First-principles data

| compound | symmetry | case | method | isomer shift against Ir metal (Ir) [mm/s] |
|---|---|---|---|---|
| Sc4IrPd2 | R-3m | 193Ir Mössbauer spectrum | r2SCAN meta-GGA | 1.81 |
| Li4IrTcO6 | #5 | 193Ir Mössbauer spectroscopy | r2SCAN meta-GGA | -1.16 |
| Co2Ir | #63 | 193Ir Mössbauer spectroscopy | r2SCAN meta-GGA | 0.81 |
| Nb2Ir2In | #127 | 193Ir Mössbauer spectroscopy | r2SCAN meta-GGA | 1.42 |
| Ce6IrBr10 | #2 | 193Ir Mössbauer spectroscopy | r2SCAN meta-GGA | 3.66 |
| PdIrTeO6 | #163 | 193Ir Mössbauer spectroscopy | r2SCAN meta-GGA | -0.98 |
| La2IrPt | P21/m | 193Ir Mössbauer spectrum | r2SCAN meta-GGA | 2.43 |
| Sc6IrAs2 | P-62m | 193Ir Mössbauer spectrum | r2SCAN meta-GGA | 2.59 |
| CoIrGe4 | #123 | 193Ir Mössbauer spectroscopy | r2SCAN meta-GGA | 0.35 |
| ScIr2Ga2 | #127 | 193Ir Mössbauer spectroscopy | r2SCAN meta-GGA | -0.16 |
| Cs2Cu3IrF12 | #166 | 193Ir Mössbauer spectroscopy | r2SCAN meta-GGA | -1.69 |
| Sr2IrPd3As4 | #115 | 193Ir Mössbauer spectroscopy | r2SCAN meta-GGA | -0.73 |
| ScIrGa5 | #123 | 193Ir Mössbauer spectroscopy | r2SCAN meta-GGA | -0.03 |
| La5Ir3Al2 | #199 | 193Ir Mössbauer spectroscopy | r2SCAN meta-GGA | 2.05 |